DFT results

Compound & Space group & Functional & Result \\
\hline
LaRhGa3 & Cmcm, no. 63 & r2SCAN meta-GGA & Ga 4s electron count per atom (filled states) 1.1; Ga 4s-band center vs. E_F (occupied states) -6.40 eV; Ga 4p electron count per atom (filled states) 2.0; Ga 4p-band center vs. E_F (occupied states) -3.04 eV \\
C18H16N2S4 & P21/c, no. 14 & r²SCAN+rVV10 & S 3p electron count per atom (filled states) 3.9; occupied S 3p band centre relative to the VBM -3.37 eV \\
RhIrB & P21/m, no. 11 & r2SCAN meta-GGA & Rh 4d electron count per atom (filled states) 8.1; Rh 4d-band center vs. E_F (occupied states) -3.10 eV; Ir 5d electron count per atom (filled states) 7.8; Ir 5d-band center vs. E_F (occupied states) -3.72 eV; B 2p electron count per atom (filled states) 2.4; B 2p-band center vs. E_F (occupied states) -5.09 eV \\
Mg6AgAu5 & Cmmm & r2SCAN meta-GGA & Ag 4d electron count per atom (filled states) 9.9; Ag 4d-band center vs. E_F (occupied states) -5.41 eV; Au 5d electron count per atom (filled states) 9.8; Au 5d-band center vs. E_F (occupied states) -5.08 eV \\
Ca3Zn3Si & C2/m, no. 12 & r2SCAN meta-GGA & Zn 3d electron count per atom (filled states) 10; Zn 3d-band center vs. E_F (occupied states) -7.41 eV; Si 3p electron count per atom (filled states) 4.2; Si 3p-band center vs. E_F (occupied states) -2.45 eV \\
Cs4Pr6C2I13 & I41/amd, no. 141 & r²SCAN+rVV10 & Cs 5p electron count per atom (filled states) 6.0; Cs 5p-band center vs. E_F (occupied states) -11.32 eV; Pr 5d electron count per atom (filled states) 2.2; C 2p electron count per atom (filled states) 3.0; I 5p electron count per atom (filled states) 5.4; I 5p-band center vs. E_F (occupied states) -4.77 eV \\
MgAu12Zn6 & R-3, no. 148 & r2SCAN meta-GGA & Au 5d electron count per atom (filled states) 9.8; Au 5d-band center vs. E_F (occupied states) -4.87 eV; Zn 3d electron count per atom (filled states) 10; Zn 3d-band center vs. E_F (occupied states) -7.81 eV \\
AlV2F9 & P-3m1, no. 164 & r²SCAN+U & Al 3p electron count per atom (filled states) 0.5; occupied Al 3p band centre relative to the VBM -6.28 eV; V 3d electron count per atom (filled states) 2.9; occupied V 3d band centre relative to the VBM -2.37 eV; F 2p electron count per atom (filled states) 5.6; occupied F 2p band centre relative to the VBM -4.84 eV \\
Ag5Zn4Ga & P4/mmm, no. 123 & r2SCAN meta-GGA & Ga 4p electron count per atom (filled states) 2.5; Ga 4p-band center vs. E_F (occupied states) -3.77 eV \\
ZnSnF6 & P-31c & r2SCAN meta-GGA & Zn 3d electron count per atom (filled states) 10; occupied Zn 3d band centre relative to the VBM -2.20 eV; Sn 5s electron count per atom (filled states) 0.5; occupied Sn 5s band centre relative to the VBM -6.17 eV; Sn 5p electron count per atom (filled states) 0.6; occupied Sn 5p band centre relative to the VBM -3.57 eV \\
CrTiSbO6 & P42nm, no. 102 & r²SCAN+U & Cr 3d electron count per atom (filled states) 4.0; occupied Cr 3d band centre relative to the VBM -2.13 eV; Ti 3d electron count per atom (filled states) 1.8; occupied Ti 3d band centre relative to the VBM -4.05 eV; Sb 5s electron count per atom (filled states) 0.7; occupied Sb 5s band centre relative to the VBM -8.78 eV \\
YPdTeO6 & P-31c, no. 163 & r2SCAN meta-GGA & Y 4d electron count per atom (filled states) 1.0; occupied Y 4d band centre relative to the VBM -4.59 eV; Pd 4d electron count per atom (filled states) 8.2; occupied Pd 4d band centre relative to the VBM -3.63 eV; Te 5s electron count per atom (filled states) 0.7; occupied Te 5s band centre relative to the VBM -10.79 eV \\